Simulation summary

Task: estimate the GGA-PBE result for trigonal CsTlTiF₆ (P3m1).
Answer: volume of the unit cell 181.5 Å³ and number of formula units Z 1

Q: What does r2SCAN+rVV10 give for orthorhombic CaPbGeO₄ (Pnma)?
A: The cell volume is 441.0 Å³ and the number of atoms in the cell is 28.

Task: estimate the r²SCAN result for rhombohedral AgNiAlBr₆ (R3).
Answer: unit cell volume (hexagonal axes) 724.4 Å³ and number of atoms in the cell 27

Task: estimate the PBE+D3(BJ) result for ZrI5 (Cmcm).
Answer: unit cell volume (Z = 4) 880.2 Å³

Q: What does rev-vdW-DF2 give for rhombohedral Sb₂SiTe₄ (R-3m)?
A: The conventional cell volume (hexagonal axes, 21 atoms) is 638.2 Å³.

Q: What does GGA-PBEsol give for cubic Pt₂MnGa (Fm-3m)?
A: The volume of the conventional unit cell (16 atoms) is 232.0 Å³.

Q: What does DFT-LDA give for Ta5SiC6 (P31m)?
A: The conventional cell volume (12 atoms) is 146.3 Å³.

Task: estimate the PET-MAD-S 1.6 (machine-learned potential) result for monoclinic FrCdI₃ (C2/m).
Answer: unit cell volume 964.9 Å³ and number of atoms in the cell 20

Task: estimate the MS2 result for cubic HfO₂ (hafnium(IV) oxide) (Pa-3).
Answer: volume of the conventional unit cell (Z = 4) 134.9 Å³ and volume per atom 11.24 Å³

Task: estimate the CHGNet 0.3.0 (machine-learned potential) result for monoclinic ordered Zn₀.₅Hg₀.₅O (C2/c).
Answer: unit-cell volume 225.0 Å³ and number of atoms in the cell 16

Q: What does DFT-LDA give for hexagonal CdTe (cadmium(II) telluride) (P6₃/mmc)?
A: The unit cell volume is 108.0 Å³ and the number of formula units Z is 2.

Q: What does r²SCAN give for tetragonal SrMoS₄ (I4₁/a)?
A: The cell volume is 630.9 Å³, the number of formula units Z is 4 and the volume per atom is 26.29 Å³.

Q: What does revTPSS give for orthorhombic HgCdSBr (Cmmm)?
A: The cell volume V (32 atoms) is 876.8 Å³.

Task: estimate the SevenNet-l3i5 (machine-learned potential) result for triclinic Zn₃Cd₃S₅Se (P1).
Answer: unit cell volume 283.6 Å³ and number of atoms in the cell 12

Task: estimate the SOGGA11 result for orthorhombic Lu₂Ir₅B₄ (Fmmm).
Answer: volume of the conventional unit cell 609.4 Å³ and number of formula units Z 4

Task: estimate the r2SCAN+U result for monoclinic NiCoScF₇ (C2/m).
Answer: volume of the conventional unit cell (40 atoms) 529.6 Å³

Q: What does PET-MAD-S 1.6 (machine-learned potential) give for eta-AuSn4 (Ccce)?
A: The volume of the unit cell is 511.7 Å³, the number of formula units Z is 4 and the volume per atom is 25.59 Å³.

Task: estimate the PBE0 result for tetragonal Cs₂CaCl₄ (I4/mmm).
Answer: unit cell volume (14 atoms) 509.1 Å³ and volume per atom 36.37 Å³

Task: estimate the r²SCAN result for tetragonal Ag₄SiO₄ (silver orthosilicate) (P4₂/n).
Answer: cell volume (Z = 2) 261.5 Å³

Task: estimate the MACE-MPA-0 (machine-learned potential) result for orthorhombic Mg₂Pb₂S₃Se (Cmm2).
Answer: volume of the conventional unit cell 482.5 Å³, number of formula units Z 2 and volume per atom 30.15 Å³

Task: estimate the r²SCAN result for In8W7Se14S8 (R3).
Answer: volume of the unit cell (hexagonal axes, Z = 3) 2917 Å³ and volume per atom 26.28 Å³

Task: estimate the EAM (force field) result for monoclinic ordered W₀.₈Mo₀.₂ (C2/m).
Answer: unit cell volume (10 atoms) 158.7 Å³

Q: What does PET-OMat-S (machine-learned potential) give for Ni3Co7 (C2/m)?
A: The volume of the unit cell (20 atoms) is 216.3 Å³ and the volume per atom is 10.82 Å³.

Q: What does r²SCAN give for YCu2Ge2 (I4/mmm)?
A: The unit cell volume (Z = 2) is 166.9 Å³.

Task: estimate the DFT-LDA result for HgS (P63mc).
Answer: unit cell volume 396.6 Å³, number of formula units Z 8 and volume per atom 24.79 Å³

Q: What does r²SCAN give for tetragonal CaAlSiF (P4/nmm)?
A: The cell volume V (Z = 2) is 141.7 Å³ and the volume per atom is 17.71 Å³.

Q: What does DFT-LDA give for tetragonal SrGa₂ (strontium digallide) (I4₁/amd)?
A: The volume of the unit cell (Z = 4) is 284.8 Å³.

Task: estimate the GGA-PBEsol result for monoclinic Ba₂Si₃O₈ (dibarium trisilicate) (P2₁).
Answer: cell volume 805.8 Å³, number of formula units Z 4 and volume per atom 15.50 Å³

Task: estimate the r²SCAN result for Sc2Hf3O3 (P63/mmc).
Answer: cell volume (Z = 2) 225.3 Å³

Q: What does HSEsol give for triclinic LuIn₃Al₈Sb₁₂ (P1)?
A: The unit cell volume is 737.5 Å³, the number of formula units Z is 1 and the volume per atom is 30.73 Å³.

Q: What does PET-OMat-S (machine-learned potential) give for orthorhombic Ni₅AuSn₂ (Amm2)?
A: The unit cell volume is 223.0 Å³ and the number of atoms in the cell is 16.

Q: What does PET-OMat-S (machine-learned potential) give for AuSn2 (Pnnm)?
A: The volume of the conventional unit cell is 160.6 Å³ and the number of formula units Z is 2.